{"formula": "WTa2VC3", "sg": "R3m, no. 160", "xc": "PBEsol", "cell volume (hexagonal axes, Z = 3) [Å³]": 235.5}
{"formula": "Li3Fe5VF18", "sg": "P321, no. 150", "xc": "r2SCAN+U", "volume of the unit cell (27 atoms) [Å³]": 308.1}
{"formula": "CaSn3Se2S2", "sg": "P4/mmm, no. 123", "xc": "r2SCAN", "unit cell volume [Å³]": 205.5, "number of formula units Z": 1, "volume per atom [Å³]": 25.69}
{"formula": "GaN", "sg": "P-6m2, no. 187", "xc": "rev-vdW-DF2", "volume of the conventional unit cell [Å³]": 54.55, "number of atoms in the cell": 4}
{"formula": "WGa", "sg": "Cmcm, no. 63", "xc": "PBEsol", "volume of the conventional unit cell [Å³]": 119.8, "number of atoms in the cell": 8}
{"formula": "AlLa", "sg": "Pm-3m, no. 221", "xc": "HSE06", "volume of the conventional unit cell (Z = 1) [Å³]": 54.94}
{"formula": "WBPS2", "sg": "P-3m1, no. 164", "xc": "r2SCAN+rVV10", "cell volume V (Z = 2) [Å³]": 157.6}
{"formula": "Rb4Sb2O5", "sg": "P21/m, no. 11", "xc": "r2SCAN+rVV10", "unit cell volume [Å³]": 498.5, "number of formula units Z": 2}
{"formula": "PbGe2H6", "sg": "C2/m, no. 12", "xc": "PBEsol", "unit cell volume (Z = 2) [Å³]": 216.4}
{"formula": "In3AlSb2As2", "sg": "R3m, no. 160", "xc": "PBE", "cell volume (hexagonal axes) [Å³]": 751.5, "number of atoms in the cell": 24, "volume per atom [Å³]": 31.31}
{"formula": "MnCrGe2", "sg": "Fm-3m, no. 225", "xc": "MACE-MPA-0 (machine-learned potential)", "unit cell volume [Å³]": 223.0, "number of formula units Z": 4}
{"formula": "BiGa2S4", "sg": "P4/nnc, no. 126", "xc": "r2SCANh", "volume of the unit cell (28 atoms) [Å³]": 696.1}
{"formula": "wurtzite-stannite Cu2HgGeS4", "sg": "Pmn21", "xc": "HSE06", "unit-cell volume [Å³]": 323.4, "number of atoms in the cell": 16}
{"formula": "Cs2TcCl6", "sg": "Fm-3m, no. 225", "xc": "r2SCAN", "unit cell volume (Z = 4) [Å³]": 1111, "volume per atom [Å³]": 30.87}
{"formula": "Th3Si2", "sg": "P4/mbm", "xc": "PET-OMATPES (a learned potential that was trained on r2SCAN), at its own relaxed structure and not DFT's", "unit cell volume (Z = 2) [Å³]": 257.2}
{"formula": "LaAuInGa2", "sg": "Imm2, no. 44", "xc": "PET-OMat-S (machine-learned potential)", "unit cell volume [Å³]": 227.0, "number of formula units Z": 2}
{"formula": "ScKS2O8", "sg": "C2/m", "xc": "r2SCAN", "unit cell volume (Z = 2) [Å³]": 353.3}
{"formula": "Na2PdS2", "sg": "Cmc21, no. 36", "xc": "SevenNet-l3i5 (machine-learned potential)", "unit-cell volume [Å³]": 413.1, "number of atoms in the cell": 20}
{"formula": "AgCu2", "sg": "P-3m1, no. 164", "xc": "PBEsol", "cell volume [Å³]": 39.95, "number of formula units Z": 1}
{"formula": "HfAuAl", "sg": "F-43m, no. 216", "xc": "r2SCAN", "volume of the conventional unit cell (Z = 4) [Å³]": 242.8}
{"formula": "cubic TiC", "xc": "optB88-vdW", "unit cell volume [Å³]": 81.47, "number of formula units Z": 4}
{"formula": "MgWPt2", "sg": "P4/mmm, no. 123", "xc": "SCAN+rVV10", "cell volume V (Z = 1) [Å³]": 59.49}
{"formula": "Sr2TmNbO6", "sg": "Imm2, no. 44", "xc": "r2SCAN+rVV10", "volume of the unit cell [Å³]": 282.4, "number of formula units Z": 2, "volume per atom [Å³]": 14.12}
{"formula": "Ti3NbC2N2", "sg": "R-3m, no. 166", "xc": "r2SCAN", "unit-cell volume (hexagonal axes) [Å³]": 243.3, "number of formula units Z": 3}